Ca3Cl3P (#221) by r2SCAN+rVV10 => electron DOS mass m_de 1.3 m_e, effective conduction band density of states (300 K) 3.8e+19 cm^-3, energy separation to the next conduction band 0.00 eV, hole effective mass m_p* 0.61 m_e, density of states effective mass of holes 1.2 m_e, valence band effective density of states N_v at room temperature 3.4e+19 cm^-3
Br5NdTb (#11) by r2SCAN+rVV10 => electron DOS mass m_de 1.9 m_e, effective conduction band density of states (300 K) 6.5e+19 cm^-3, E(next same-spin CB) − E(lowest CB) 0.01 eV, hole effective mass m_p* 5.7 m_e, density of states effective mass of holes 7.6 m_e, valence band effective density of states N_v at room temperature 5.2e+20 cm^-3
beta-lanthanum scandium borate by r2SCAN => electron DOS mass m_de 11 m_e, effective conduction band density of states (300 K) 9.7e+20 cm^-3, energy separation to the next conduction band 0.01 eV, hole effective mass m_p* 4.2 m_e, density of states effective mass of holes 6.4 m_e, valence band effective density of states N_v at room temperature 4.1e+20 cm^-3
Cl8Li2PbPd (#2) by r2SCAN+rVV10 => electron DOS mass m_de 1.4 m_e, effective conduction band density of states (300 K) 4.3e+19 cm^-3, energy separation to the next conduction band 0.63 eV, hole effective mass m_p* 3.2 m_e, density of states effective mass of holes 5.1 m_e, valence band effective density of states N_v at room temperature 2.9e+20 cm^-3
CsNiPO4·6H2O (#216) by r2SCAN+U => electron DOS mass m_de 6.0 m_e, effective conduction band density of states (300 K) 3.7e+20 cm^-3, E(next same-spin CB) − E(lowest CB) 0.06 eV, energy of the opposite-spin conduction band minimum above the CBM 0.17 eV, hole effective mass m_p* 16 m_e, density of states effective mass of holes 14 m_e
AuBa2LuO6 (#225) by r2SCAN => electron DOS mass m_de 1.8 m_e, effective conduction band density of states (300 K) 6.2e+19 cm^-3, energy separation to the next conduction band 0.07 eV, hole effective mass m_p* 4.8 m_e, density of states effective mass of holes 20 m_e, valence band effective density of states N_v at room temperature 2.3e+21 cm^-3
Dy3TaO7 (C2221) by r2SCAN => electron DOS mass m_de 1.7 m_e, effective conduction band density of states (300 K) 5.5e+19 cm^-3, energy separation to the next conduction band 0.09 eV, hole effective mass m_p* 2.0 m_e, density of states effective mass of holes 2.2 m_e, valence band effective density of states N_v at room temperature 8e+19 cm^-3
C22H14Cl2O (Pc) by r2SCAN+rVV10 => electron DOS mass m_de 5.8 m_e, effective conduction band density of states (300 K) 3.5e+20 cm^-3, energy separation to the next conduction band 0.00 eV, hole effective mass m_p* 2.3 m_e, density of states effective mass of holes 5.1 m_e, valence band effective density of states N_v at room temperature 2.9e+20 cm^-3